Q: What does r²SCAN+U+rVV10 shifted to the HSE06 gap give for NaMnGe2Cl8 (P-1)?
A: The long-wavelength refractive index is 2.36, the high-frequency dielectric constant is 5.58, the refractive index at a wavelength of 589 nm is 1.69, the birefringence in the long-wavelength limit is 0.775, the Δn at 589 nm is 0.705 and the direct absorption onset at α = 1 μm⁻¹ is 1.24 eV.

Task: estimate the r²SCAN+rVV10 result for a-Si<sub>0.079</sub>C<sub>0.921</sub>:H (37 at.% H, density 2.459 g/cm³) (remark: a learned potential made the glass; the glass is under strong stress; this method failed its lab check; its conductivities tend to be low).
Answer: Allen–Feldman (AF) thermal conductivity at T = 300 K 1.28 W/(m K) and thermal diffusivity at 300 K 0.627 mm²/s

Task: estimate the DFT-r2SCAN result for Be<sub>3</sub>Hf<sub>2</sub> (Cmcm).
Answer: formation enthalpy -0.2 eV per atom

Q: What does r²SCAN+rVV10 give for Ba4OCl6 (P63mc)?
A: The average second-order on-site IFC of Ba atoms is 88 N/m, the average second-order on-site IFC of O atoms is 101 N/m and the average second-order on-site IFC of Cl atoms is 44 N/m.

Task: estimate the DFT-r2SCAN result for Li2HgZnF8 (C2/m).
Answer: electric field gradient V<sub>zz</sub> at Li -0.05 ×10²¹ V/m², Li quadrupolar coupling magnitude 0.050 MHz, highest nuclear quadrupole resonance frequency of lithium 0.028 MHz, electric field gradient V<sub>zz</sub> at Zn 1.80 ×10²¹ V/m² and η of the EFG at Zn 0.50

Q: What does DFT-r2SCAN give for CmSiS3 (P21/c)?
A: The electron effective mass m* along a direction tilted 24° from the reciprocal axis a* is 22 m0, the effective mass of electrons along the crystallographic b axis is 28 m0 and the effective electron mass at 3° to the [10−1] direction is 31 m0.

Task: estimate the r²SCAN+SOC result for electron carriers in F<sub>5</sub>K<sub>2</sub>Sb (Cmcm).
Answer: thermopower S with 1e+18 carriers/cm³ at 300 K -570 μV K⁻¹, thermopower S with 1e+19 carriers/cm³ at 300 K -372 μV K⁻¹, thermopower S with 1e+20 carriers/cm³ at 300 K -185 μV K⁻¹ and thermopower S with 1e+21 carriers/cm³ at 300 K -67 μV K⁻¹

Task: estimate the DFT-HSE06 result for K<sub>2</sub>Se<sub>3</sub>Sn (P-1).
Answer: calculated band gap 2.6 eV

Task: estimate the r²SCAN with HSE06 band edges result for a Si dopant on a Sb site in AlO<sub>6</sub>SbSn (P-31c) (remark: further charges may be stable).
Answer: (0/-) acceptor level above the valence band 1.68 eV and (0/-) acceptor level below the conduction band 1.88 eV

Q: What does DFT-r2SCAN give for CaHfAu4 (P4/mmm)?
A: The CIELAB lightness L* is 70, the a* value is 9, the CIE b* is -4 and the chroma in the CIE L*a*b* colour space is 10.

Q: What does PET-OMat-S+D3(BJ) (machine-learned potential) give for 4H-SnS2 (P63mc) (+3.38% shear strain between [1-100] and [0001])?
A: The strain energy per atom is 0.651 meV atom⁻¹ and the shearing stress is 0.292 GPa.

Q: What does r²SCAN+rVV10 give for GdErCl6 (C2)?
A: The μ_Gd (excl. Er 4f moments) is 6.95 Bohr magnetons.

Q: What does DFT-r2SCAN give for the 193Ir Mössbauer spectrum of Hf2MoIr (P4/mmm)?
A: The Ir Mössbauer shift δ (w.r.t. Ir metal) is 1.24 mm/s.

Task: estimate the r²SCAN+rVV10 with HSE06 band edges result for a SrCl<sub>2</sub>(110)/CuGaSe<sub>2</sub>(110) stack, fit 2.
Answer: valence band lineup (SrCl<sub>2</sub> measured from CuGaSe<sub>2</sub>) -2.97 eV and conduction band lineup (SrCl<sub>2</sub> measured from CuGaSe<sub>2</sub>) 2.32 eV

Q: What does DFT (LDA) give for C<sub>3</sub>MoNbW (Amm2)?
A: The DOS near E<sub>F</sub> (about ±0.2 eV) is 0.505 states/eV per atom.

Q: What does r²SCAN+rVV10 give for BiRbS<sub>3</sub>Sn (P2<sub>1</sub>/m)?
A: The conduction-band mass along the layers is 0.40 m0, the electron density-of-states effective mass is 0.93 m0, the N<sub>c</sub> at 300 K is 2.2e+19 per cm³, the gap to the next-higher conduction band is 0.61 eV, the m<sub>h</sub> is 1.5 m0 and the in-plane hole mass is 2.5 m0.

Q: What does r²SCAN+rVV10 with HSE06 band edges give for a Tm dopant on a K site in IK<sub>3</sub>O (Pm-3m) (remark: further charges may be stable; 4f levels left out)?
A: The (2+/+) double donor level above the valence band is 1.55 eV, the (2+/+) double donor level below the conduction band is 0.82 eV, the (+/0) donor level above the valence band is 1.84 eV and the (+/0) donor level below the conduction band is 0.53 eV.

Q: What does PET-OMat-S (machine-learned potential) give for AgNi<sub>2</sub>Sn (P6<sub>3</sub>/mmc)?
A: The atomic volume is 16 Å3/atom.

Q: What does r²SCAN+rVV10 give for a-C:H (39 at.% H, density 1.654 g/cm³) (remark: a learned potential made the glass; this method failed its lab check; its conductivities tend to be low)?
A: The Allen–Feldman (AF) thermal conductivity at T = 300 K is 0.931 W/(m K) and the thermal diffusivity at 300 K is 0.557 mm²/s.

Task: estimate the DFT-r2SCAN result for Cu<sub>2</sub>InSSe<sub>2</sub> (Cc).
Answer: atomic volume 22 Å3/atom

Q: What does r²SCAN+rVV10 shifted to the HSE06 gap give for alpha-Ce(SO<sub>4</sub>)<sub>2</sub>·4H<sub>2</sub>O?
A: The refractive index along the a axis at 589 nm is 1.82, the refractive index along the b axis at 589 nm is 2.09 and the c-axis refractive index at 589 nm is 1.87.
Experimentally, Ce(SO4)2(H2O)4 (phase not stated) has a refractive index of 1.689 (single crystal, middle principal value, orange form) and a refractive index of 1.689 (at 589 nm, middle principal value).

Task: estimate the r²SCAN+SOC result for AlGeTe (R-3m) (remark: The undoped crystal's own electrons and holes change the coefficient by 10 μV/K or more up to 10¹⁸ per cm³ at 900 K, and the second set's often at heavier doping and lower temperature too. Those values hang on the gap, and on giving electrons and holes the same relaxation time. r2SCAN usually makes a gap too narrow. HSE06 gives these bands a gap of 1.19 eV).
Answer: relaxation-time-normalized electrical conductivity of the undoped crystal parallel to the a axis at 600 K 0.0010 ×10¹⁸ per Ω m s, relaxation-time-normalized electrical conductivity of the undoped crystal parallel to the a axis at 900 K 0.027 ×10¹⁸ per Ω m s, undoped electrical conductivity over relaxation time along the c axis at 600 K 0.00064 ×10¹⁸ per Ω m s and undoped electrical conductivity over relaxation time along the c axis at 900 K 0.025 ×10¹⁸ per Ω m s

Q: What does DFT-r2SCAN give for Ag4InP10 (R3m)?
A: The Im ε<sub>inter</sub> at ħω = 3 eV is 8.9 and the Im ε<sub>inter</sub> at ħω = 5 eV is 12.

Q: What does r²SCAN+U+rVV10 give for H<sub>4</sub>Ni<sub>3</sub>O<sub>5</sub> (P-3m1)?
A: The ΔE to next VB (same spin) is 0.00 eV.